Simulation summary

green phase Er211 / hybrid DFT (HSE06) (remark: in its own antiferromagnetic order; 4f moments left out) / magnetic moment 0.00 μB per formula unit
epsilon-iron carbide / DFT (r2SCAN) / magnetic moment 7.00 μB per formula unit
Mn8P2Sb5As in Cm / DFT (r2SCAN) (remark: doubtful: it relaxed to a cell whose proportions differ from the given one's by over 8%; another spin order may be lower) / magnetic moment 29.47 μB per formula unit
TiAu₂K₂Te₄ in I222 / r2SCAN+rVV10 / magnetic moment 0.00 μB per formula unit
CrSiTe₃ (chromium silicon telluride) in R3̄ / DFT (r2SCAN) (remark: the magnetic order is undecided) / magnetic moment 3.0 μB per formula unit
PtGd in Pnma / PBE+D3 (remark: in its own antiferromagnetic order) / magnetic moment 0.00 μB per formula unit
Zn₂MnHf in P6₃mc / DFT (r2SCAN) / magnetic moment 0.00 μB per formula unit
monoclinic double perovskite MnCoGd₂O₆ / PBE+U (remark: other calculations of this phase find no net moment) / magnetic moment 20.0 μB per formula unit
AlSbTe₃ in R3m / HSE06+D3 / magnetic moment 0.00 μB per formula unit
WCrN₂ in Cm / DFT-PBEsol / magnetic moment 0.00 μB per formula unit
CuCo₂O₄ (copper cobaltite) in I4₁/amd / r2SCAN+U / magnetic moment 0.00 μB per formula unit
VKOF₃ in Amm2 / r2SCAN+rVV10 / magnetic moment 0.00 μB per formula unit